First-principles data

We ran PBEsol+DMFT on the Mg-Rh-Co-Ga compound MgRh$_4$CoGa$_2$ (space group #123) (under +1.2% shear between [001] and [110]) and found that its largest lasting moment of a d shell in the paramagnet is 1.962 μB and its largest instantaneous moment of a d shell is 2.083 μB.

We ran r²SCAN on K$_3$CmO$_3$ (space group #74) and found that its electron mass (along c) is 0.50 m_e, its electron mass (along b) is 0.60 m_e and its electron mass (along a) is 0.60 m_e.

We ran r2SCAN with HSE06 band edges on Mg on Al's site in Sr6ScAl(BO3)6 (space group R-3) (remark: further charges may be stable) and found that its unpaired electrons (charge 0) is 1 and its unpaired electrons (charge -1) is 0.00.

When the Nb-W compound NbW$_5$ (space group #65) is calculated with r²SCAN, the states at the Fermi level per eV per atom of its element (Nb 4d) is 0.26 and the states at the Fermi level per eV per atom of its element (W 5d) is 0.28.

When BaYMgNbO6 (space group P1) is calculated with r²SCAN, the strongest Raman line is 751 cm-1, the strongest Raman line percent of area is 27, the strongest Raman line efficiency is 160 ×10⁻⁹ per cm per sr, the total Raman efficiency is 610 ×10⁻⁹ per cm per sr and the mean electronic permittivity is 4.31.

We ran AM05 on rubidium barium platinum oxide (Rb2BaPtO4) (space group I-4m2) (in the K2BaPtO4 lattice) and found that its density of states within about 0.2 eV of the Fermi level is 1.272 states/eV per atom.

When GePbSn$_2$Te$_4$ (space group #160) is calculated with r2SCAN+rVV10, the energy of formation is -0.26 eV/atom.

We ran r2SCAN+U on szomolnokite (FeSO$_4$·H$_2$O) (space group #15) and found that its Neel temperature is 21 K, its mean field temperature is 32 K, its Curie Weiss temperature is -28 K, its magnon bandwidth is 4.3 meV, its fastest magnon speed is 1.9 km/s and its slowest magnon speed is 1.4 km/s. As measured, it has a Néel temperature of 29.6 K (szomolnokite, magnetic order-disorder transition, Mössbauer spectroscopy).

When C$_{14}$H$_{14}$Cu$_2$I$_2$N$_4$ (space group #15) is calculated with r2SCAN+rVV10, the field gradient Vzz (Cu) is 4.22 ×10²¹ V/m², the field gradient's asymmetry (Cu) is 0.70, the quadrupole coupling size (Cu) is 22.5 MHz, the highest NQR line (Cu) is 12.1 MHz, the field gradient Vzz (I) is 35.7 ×10²¹ V/m² and the field gradient's asymmetry (I) is 0.41.

When MgSn$_2$O$_3$ (magnesium tin oxide) (space group #62) is calculated with r2SCAN + spin-orbit coupling, the undoped Seebeck coefficient (600 K) is -282 μV/K and the undoped Seebeck coefficient (900 K) is -176 μV/K.

We ran r²SCAN on Ir2CdAl (space group P4/mmm) (on the lattice of Ir2ZnAl) and found that its lowest optical phonon at the zone centre (negative if imaginary) is 128.4 cm⁻¹.

We ran DD-RSH-CAM on a F-for-O substitution (F$_{\mathrm{O}}$) in silver sulfite (space group #14) (4e site (0.35, 0.22, 0.78)) (remark: further charges may be stable) and found that its transition level above valence band (+1/-1) is 2.93 eV and its transition level below conduction band (+1/-1) is 1.79 eV.

We ran DD-RSH-CAM on a P antisite on the In site (P$_{\mathrm{In}}$) in CuPt-ordered InAs$_{0.5}$P$_{0.5}$ (space group #160) (site at 0 0 0, multiplicity 3, Wyckoff letter a) and found that its transition level above valence band (+2/+1) is 0.85 eV, its transition level below conduction band (+2/+1) is 0.02 eV, its transition level above valence band (+1/0) is 0.87 eV and its transition level below conduction band (+1/0) is 0.00 eV.

We ran r2SCAN+rVV10 shifted to the HSE06 gap on IrSF (space group R3m) and found that its calculated onset above band gap is 0.96 eV, its onset of direct absorption at 10 per μm is 3.45 eV, its direct absorption at 589 nm is 0.00 per μm and its efficiency of an ideal solar cell 0.5 μm thick by direct absorption is 1.4 %.

When a F-for-S substitution (F$_{\mathrm{S}}$) in Sr$_2$ScGaS$_5$ (strontium scandium gallium sulfide) (space group #36) (4a site (0, 0.35, 0.68), most favorable growth conditions for the defect) is calculated with r2SCAN with HSE06 band edges (remark: further charges may be stable), the formation energy with Fermi level in mid gap is 0.39 eV.

When CrFe4Ir (space group F-43m) is calculated with GGA-PBEsol (remark: doubtful), the density of states within about 0.4 eV of the Fermi level is 0.918 states/eV per atom, the spin polarisation near the Fermi level is 7.75 % and the largest spin moment on one atom is 2.003 μB.

When BrClI$_2$Rb$_2$ (space group #8) (under +1.12% shear between [001] and [010]) is calculated with HSE06, the calculated band gap is 2.96 eV.

We ran r2SCAN+U shifted to the HSE06 gap on Br$_4$Cl$_2$K$_2$U (space group #12) and found that its refractive index at long wavelengths is 1.73, its electronic permittivity is 2.98, its refractive index at 589 nm is 1.76, its birefringence at long wavelengths is 0.035, its birefringence at 589 nm is 0.041 and its Abbe number is 28.

We ran r²SCAN on AgBiF$_4$ (silver bismuth fluoride) (space group #109) and found that its nearest neighbours (Bi–F) is 2.16 Å and its nearest neighbours (Ag–F) is 2.40 Å.

We ran r²SCAN on InTiIrO$_6$ (indium titanium iridium oxide) (space group #102) and found that its shear modulus is 89.5 GPa, its Young's modulus is 237 GPa, its Poisson ratio is 0.32, its density is 7.33 g/cm³, its hydrostatic bulk modulus is 222 GPa and its universal anisotropy index is 1.7.

We ran r²SCAN on Zn4Ga (space group R-3m) and found that its wavelength (dip in reflectance) is 520 nm and its reflectance (dip in reflectance) is 79 %.

When a (01$\bar{1}$2)-oriented surface of Ba$_3$Sc$_4$O$_9$ (barium scandium oxide) (space group #148) (O termination above Ba, from the bulk band edges) is calculated with r²SCAN, the surface ionization energy is 4.48 eV.

When C$_{12}$H$_7$CuF$_5$N (space group #2) is calculated with r2SCAN+rVV10 shifted to the HSE06 gap, the refractive index at long wavelengths is 1.76, the electronic permittivity is 3.11, the refractive index at 589 nm is 1.82, the birefringence at long wavelengths is 0.375, the birefringence at 589 nm is 0.414 and the Abbe number is 18.

We ran r²SCAN on Ga$_4$SnO$_8$ (gallium tin oxide) (space group #12) (temperature: 600 K) and found that its cubic forces at classical thermal displacements percent of harmonic is 20, its four phonon percent of heat carrying phonons scattering is 10 and its tunnelling percent of conductivity is 9.